| Compound | Space group | Theory | Result |
|---|---|---|---|
| RbCaZnCl5 | C2/c | r2SCAN+rVV10 | Vzz at the Rb nucleus 4.57 ×10²¹ V/m²; η of the EFG at Rb 0.33; magnitude of the Rb quadrupole coupling constant 14.7 MHz; highest Rb NQR frequency 7.51 MHz; Vzz at the Ca nucleus -3.27 ×10²¹ V/m²; η of the EFG at Ca 0.26 |
| ZrScMn2S6 | R3 | DFT (r2SCAN) | Vzz at the Sc nucleus 0.23 ×10²¹ V/m²; η of the EFG at Sc 0.00; magnitude of the Sc quadrupole coupling constant 1.23 MHz; highest Sc NQR frequency 0.263 MHz; Vzz at the Zr nucleus 0.32 ×10²¹ V/m²; η of the EFG at Zr 0.00 |
| Pa6CoCl15 | Im-3m | r2SCAN+U+rVV10 | Vzz at the Co nucleus -1.94 ×10²¹ V/m²; η of the EFG at Co 0.00; magnitude of the Co quadrupole coupling constant 19.7 MHz; highest Co NQR frequency 4.21 MHz |
| MnPb4Sb3O13 | Cm | r2SCAN+U | Vzz at the Mn nucleus -6.84 ×10²¹ V/m²; η of the EFG at Mn 0.04; magnitude of the Mn quadrupole coupling constant 54.6 MHz; highest Mn NQR frequency 16.4 MHz |
| Pt6MnCr | P-6m2 | DFT (r2SCAN) | Vzz at the Cr nucleus -1.46 ×10²¹ V/m²; η of the EFG at Cr 0.04; magnitude of the Cr quadrupole coupling constant 5.30 MHz; highest Cr NQR frequency 2.65 MHz; Vzz at the Mn nucleus -0.67 ×10²¹ V/m²; η of the EFG at Mn 0.81 |
| Pt3Rh2Y | Cmmm | DFT (r2SCAN) | Vzz at the Y nucleus 9.56 ×10²¹ V/m²; η of the EFG at Y 0.11; Vzz at the Rh nucleus 1.61 ×10²¹ V/m² |
| AgCuGa2Se4 | I-4 | DFT (r2SCAN) | Vzz at the Ag nucleus 1.71 ×10²¹ V/m²; η of the EFG at Ag 0.00; Vzz at the Cu nucleus 1.86 ×10²¹ V/m²; η of the EFG at Cu 0.00; magnitude of the Cu quadrupole coupling constant 9.89 MHz; highest Cu NQR frequency 4.94 MHz |
| In3AgSr6 | P21/m | DFT (r2SCAN) | Vzz at the Ag nucleus 4.91 ×10²¹ V/m²; η of the EFG at Ag 0.36 |